DFT results

Within r2SCAN, pyrite-type MgTe2 [Pa-3] is found to have a mobility with 10¹⁹ holes per cm³ at 300 K by AMSET of 52 cm²/(V s).
Within PBEsol, Mg₂HgSeTe₂ [Imm2, No. 44] is found to have a volume of 31.5 Å³/atom.